Calculated properties

1. Zn2Ga2O5 [R3m]: HSE06 calculated E_g^dir 2.98 eV
2. Mg2Cd3S5 [Cmc2_1]: HSE06 calculated E_g^dir 3.12 eV, calculated band gap including spin-orbit coupling 3.09 eV